1. monoclinic Ga2S5Ti [No. 12]: r2SCAN+rVV10 net moment 0.00 μB/formula unit
2. H4P2O7 [P1]: r2SCAN+rVV10 net magnetic moment per f.u. 0.00 μ_B